Simulation summary

According to r2SCAN, ScYPTe [R3m, rhombohedral] has an E$_{hull}$ of 65 meV/atom, a crystal binding energy relative to isolated atoms of 5.10 eV atom⁻¹, an electronic DOS g(E$_{F}$) of 0.52 per eV per atom, a bare linear specific-heat coefficient γ$_{b}$ of 4.88 mJ/(mol K²), a crystallographic density D$_{x}$ of 5.08 g/cc and a ΔE$_{f}$ with SOC of -1.648 eV atom⁻¹. At the r2SCAN level, Cu$_{6}$La$_{6}$O$_{17}$ [C2/m, monoclinic] shows an E$_{hull}$ of 69 meV/atom, a crystal binding energy relative to isolated atoms of 5.53 eV atom⁻¹, an electronic DOS g(E$_{F}$) of 0.14 per eV per atom, a bare linear specific-heat coefficient γ$_{b}$ of 9.9 mJ/(mol K²) and a crystallographic density D$_{x}$ of 6.03 g/cc. According to r2SCAN, Fe$_{8}$La$_{3}$B$_{6}$ [Fmmm, orthorhombic] has an E$_{hull}$ of 121 meV/atom, a crystal binding energy relative to isolated atoms of 5.23 eV atom⁻¹, an electronic DOS g(E$_{F}$) of 0.30 per eV per atom, a bare linear specific-heat coefficient γ$_{b}$ of 12.1 mJ/(mol K²) and a crystallographic density D$_{x}$ of 7.10 g/cc. According to r2SCAN, Pd$_{3}$NiCa$_{2}$ [R$\bar{3}$m, rhombohedral] has an E$_{hull}$ of 5 meV/atom, a crystal binding energy relative to isolated atoms of 4.10 eV atom⁻¹, an electronic DOS g(E$_{F}$) of 0.61 per eV per atom, a bare linear specific-heat coefficient γ$_{b}$ of 8.64 mJ/(mol K²) and a crystallographic density D$_{x}$ of 7.11 g/cc. According to r2SCAN, HfZrPd [P4/nmm] has an E$_{hull}$ of 1 meV/atom, a crystal binding energy relative to isolated atoms of 5.89 eV atom⁻¹, an electronic DOS g(E$_{F}$) of 0.60 per eV per atom, a bare linear specific-heat coefficient γ$_{b}$ of 4.26 mJ/(mol K²), a crystallographic density D$_{x}$ of 10.61 g/cc and a ΔE$_{f}$ with SOC of -0.502 eV atom⁻¹. At the r2SCAN level, PtMn$_{3}$Nb$_{2}$ [R$\bar{3}$m, rhombohedral] shows an E$_{hull}$ of 63 meV/atom, a crystal binding energy relative to isolated atoms of 4.97 eV atom⁻¹, an electronic DOS g(E$_{F}$) of 0.92 per eV per atom, a bare linear specific-heat coefficient γ$_{b}$ of 12.96 mJ/(mol K²), a crystallographic density D$_{x}$ of 9.86 g/cc and a ΔE$_{f}$ with SOC of -0.275 eV atom⁻¹. According to r2SCAN, SnRuSc [I4/mmm, tetragonal] has an E$_{hull}$ of 0.0 meV/atom, a crystal binding energy relative to isolated atoms of 5.19 eV atom⁻¹, an electronic DOS g(E$_{F}$) of 0.27 per eV per atom, a bare linear specific-heat coefficient γ$_{b}$ of 1.89 mJ/(mol K²), a crystallographic density D$_{x}$ of 7.20 g/cc and a ΔE$_{f}$ with SOC of -0.657 eV atom⁻¹. According to r2SCAN, Cu$_{3}$Ni$_{12}$Cr [P4/mmm, tetragonal] has an E$_{hull}$ of 45 meV/atom, a crystal binding energy relative to isolated atoms of 4.39 eV atom⁻¹, an electronic DOS g(E$_{F}$) of 0.86 per eV per atom, a bare linear specific-heat coefficient γ$_{b}$ of 32.3 mJ/(mol K²) and a crystallographic density D$_{x}$ of 9.13 g/cc. At the r2SCAN level, Co6NiPd [C2/m] shows an E$_{hull}$ of 48 meV/atom, a crystal binding energy relative to isolated atoms of 4.61 eV atom⁻¹, an electronic DOS g(E$_{F}$) of 0.62 per eV per atom, a bare linear specific-heat coefficient γ$_{b}$ of 11.60 mJ/(mol K²) and a crystallographic density D$_{x}$ of 9.48 g/cc. According to r2SCAN, ordered Sr$_{0.75}$Ca$_{0.25}$Ag [Pm, monoclinic] has an E$_{hull}$ of 6 meV/atom, a crystal binding energy relative to isolated atoms of 2.66 eV atom⁻¹, an electronic DOS g(E$_{F}$) of 0.53 per eV per atom, a bare linear specific-heat coefficient γ$_{b}$ of 2.52 mJ/(mol K²) and a crystallographic density D$_{x}$ of 5.02 g/cc. According to r2SCAN, Sn$_{3}$Gd$_{8}$O$_{8}$ [C2/m, monoclinic] has an E$_{hull}$ of 0.0 meV/atom, a crystal binding energy relative to isolated atoms of 6.25 eV atom⁻¹, an electronic DOS g(E$_{F}$) of 0.06 per eV per atom, a bare linear specific-heat coefficient γ$_{b}$ of 2.5 mJ/(mol K²), a crystallographic density D$_{x}$ of 7.72 g/cc and a ΔE$_{f}$ with SOC of -2.847 eV atom⁻¹. According to r2SCAN+rVV10, Bi$_{2}$Sr$_{6}$PS [P2$_{1}$/c, monoclinic] has an E$_{hull}$ of 86 meV/atom, a crystal binding energy relative to isolated atoms of 3.68 eV atom⁻¹, an electronic DOS g(E$_{F}$) of 0.30 per eV per atom, a bare linear specific-heat coefficient γ$_{b}$ of 7.1 mJ/(mol K²), a crystallographic density D$_{x}$ of 4.65 g/cc and a ΔE$_{f}$ with SOC of -1.333 eV atom⁻¹. According to r2SCAN, Mg8Pd2Cu [C2/m] has an E$_{hull}$ of 42 meV/atom, a crystal binding energy relative to isolated atoms of 2.63 eV atom⁻¹, an electronic DOS g(E$_{F}$) of 0.34 per eV per atom, a bare linear specific-heat coefficient γ$_{b}$ of 8.8 mJ/(mol K²) and a crystallographic density D$_{x}$ of 3.81 g/cc. At the r2SCAN level, Ga$_{3}$Au$_{5}$Ca$_{2}$ [Cmc2$_{1}$, orthorhombic] shows an E$_{hull}$ of 45 meV/atom, a crystal binding energy relative to isolated atoms of 3.54 eV atom⁻¹, an electronic DOS g(E$_{F}$) of 0.35 per eV per atom, a bare linear specific-heat coefficient γ$_{b}$ of 8.3 mJ/(mol K²), a crystallographic density D$_{x}$ of 10.72 g/cc and a ΔE$_{f}$ with SOC of -0.575 eV atom⁻¹. According to r2SCAN+rVV10, MgYSb [I4/mmm, tetragonal] has an E$_{hull}$ of 62 meV/atom, a crystal binding energy relative to isolated atoms of 3.86 eV atom⁻¹, an electronic DOS g(E$_{F}$) of 0.34 per eV per atom, a bare linear specific-heat coefficient γ$_{b}$ of 2.43 mJ/(mol K²), a crystallographic density D$_{x}$ of 5.25 g/cc and a ΔE$_{f}$ with SOC of -0.874 eV atom⁻¹. At the r2SCAN level, AlGe [P-1] shows an E$_{hull}$ of 51 meV/atom, a crystal binding energy relative to isolated atoms of 3.68 eV atom⁻¹, an electronic DOS g(E$_{F}$) of 0.02 per eV per atom, a bare linear specific-heat coefficient γ$_{b}$ of 0.10 mJ/(mol K²) and a crystallographic density D$_{x}$ of 3.91 g/cc. At the r2SCAN level, ordered Hf$_{3}$In$_{0.8}$Al$_{0.2}$ [P4/mmm, tetragonal] shows an E$_{hull}$ of 5 meV/atom, a crystal binding energy relative to isolated atoms of 5.63 eV atom⁻¹, an electronic DOS g(E$_{F}$) of 0.72 per eV per atom, a bare linear specific-heat coefficient γ$_{b}$ of 6.80 mJ/(mol K²), a crystallographic density D$_{x}$ of 12.38 g/cc and a ΔE$_{f}$ with SOC of -0.193 eV atom⁻¹. According to r2SCAN, LaAuGa2Al4 [P4/mmm] has an E$_{hull}$ of 0.0 meV/atom, a crystal binding energy relative to isolated atoms of 3.97 eV atom⁻¹, an electronic DOS g(E$_{F}$) of 0.21 per eV per atom, a bare linear specific-heat coefficient γ$_{b}$ of 4.00 mJ/(mol K²), a crystallographic density D$_{x}$ of 6.24 g/cc and a ΔE$_{f}$ with SOC of -0.560 eV atom⁻¹. According to r2SCAN, MnNiZn6 [P4/mmm] has an E$_{hull}$ of 27 meV/atom, a crystal binding energy relative to isolated atoms of 2.22 eV atom⁻¹, an electronic DOS g(E$_{F}$) of 0.36 per eV per atom, a bare linear specific-heat coefficient γ$_{b}$ of 6.80 mJ/(mol K²) and a crystallographic density D$_{x}$ of 7.95 g/cc. At the r2SCAN+U level, CsCr3F9 [P6/mmm] shows an E$_{hull}$ of 0.0 meV/atom, an electronic DOS g(E$_{F}$) of 0.10 per eV per atom, a bare linear specific-heat coefficient γ$_{b}$ of 3.1 mJ/(mol K²) and a crystallographic density D$_{x}$ of 4.04 g/cc. At the r2SCAN level, AuAg$_{4}$Pd$_{7}$ [P$\bar{1}$, triclinic] shows an E$_{hull}$ of 16 meV/atom, a crystal binding energy relative to isolated atoms of 3.69 eV atom⁻¹, an electronic DOS g(E$_{F}$) of 0.65 per eV per atom, a bare linear specific-heat coefficient γ$_{b}$ of 18.5 mJ/(mol K²), a crystallographic density D$_{x}$ of 11.97 g/cc and a ΔE$_{f}$ with SOC of -0.060 eV atom⁻¹. At the r2SCAN level, PtPdGe [F$\bar{4}$3m, cubic] shows an E$_{hull}$ of 54 meV/atom, a crystal binding energy relative to isolated atoms of 5.00 eV atom⁻¹, an electronic DOS g(E$_{F}$) of 0.50 per eV per atom, a bare linear specific-heat coefficient γ$_{b}$ of 3.51 mJ/(mol K²), a crystallographic density D$_{x}$ of 12.58 g/cc and a ΔE$_{f}$ with SOC of -0.419 eV atom⁻¹. At the r2SCAN level, Ga$_{2}$Ir$_{4}$Sr$_{3}$ [C2/m, monoclinic] shows an E$_{hull}$ of 58 meV/atom, a crystal binding energy relative to isolated atoms of 4.87 eV atom⁻¹, an electronic DOS g(E$_{F}$) of 0.40 per eV per atom, a bare linear specific-heat coefficient γ$_{b}$ of 8.46 mJ/(mol K²), a crystallographic density D$_{x}$ of 9.51 g/cc and a ΔE$_{f}$ with SOC of -0.472 eV atom⁻¹. According to r2SCAN, Pt$_{6}$NiMn$_{2}$ [Fmmm, orthorhombic] has an E$_{hull}$ of 43 meV/atom, a crystal binding energy relative to isolated atoms of 5.44 eV atom⁻¹, an electronic DOS g(E$_{F}$) of 0.61 per eV per atom, a bare linear specific-heat coefficient γ$_{b}$ of 12.96 mJ/(mol K²), a crystallographic density D$_{x}$ of 17.06 g/cc and a ΔE$_{f}$ with SOC of -0.397 eV atom⁻¹.